Simulation summary

Task: estimate the r2SCAN result for SrAl (Cmcm).
Answer: unit cell volume 271.4 Å³ and number of formula units Z 4

Task: estimate the HSE06 result for MgBe2S3 (magnesium beryllium sulfide) (Cc, #9).
Answer: unit cell volume 402.2 Å³, number of formula units Z 4 and volume per atom 16.76 Å³

Q: What does r²SCAN+rVV10 give for the Nb-Ta-Mo compound NbTaMo4 (Cmmm, #65)?
A: The unit cell volume is 194.6 Å³ and the number of formula units Z is 2.

Task: estimate the r2SCAN result for MgNi2H3 (magnesium nickel hydride) (Cmce, #64).
Answer: unit cell volume (24 atoms) 181.4 Å³

Q: What does r2SCAN give for the Au-Ti-In compound Au2TiIn (Fm-3m, #225)?
A: The unit cell volume (Z = 4) is 289.3 Å³ and the volume per atom is 18.08 Å³.

Task: estimate the r²SCAN+rVV10 result for CsCuCd2Se3 (cesium copper cadmium selenide) (P42/mmc, #131).
Answer: unit cell volume 392.8 Å³ and number of atoms in the cell 14

Task: estimate the BLYP result for CsErZnSe3 (cesium erbium zinc selenide) (Cmcm, #63).
Answer: unit cell volume (24 atoms) 794.6 Å³

Q: What does SevenNet-l3i5 (machine-learned potential) give for chalcopyrite cadmium germanium arsenide?
A: The unit cell volume (Z = 4) is 422.1 Å³.

Q: What does optB86b-vdW give for rhombohedral GeSe (R3m)?
A: The unit cell volume (hexagonal axes) is 137.8 Å³ and the number of atoms in the cell is 6.

Task: estimate the r2SCAN result for MgHgSe2 (magnesium mercury selenide) (Cc, #9).
Answer: unit cell volume 890.7 Å³, number of formula units Z 8 and volume per atom 27.84 Å³

Q: What does r2SCAN give for RbK2Cu3As2 (rubidium potassium copper arsenide) (R-3m, #166)?
A: The unit cell volume (hexagonal axes) is 601.0 Å³ and the number of atoms in the cell is 24.

Task: estimate the r2SCAN result for GdCu3O3 (gadolinium copper oxide) (R-3c, #167).
Answer: unit cell volume (hexagonal axes, Z = 6) 604.4 Å³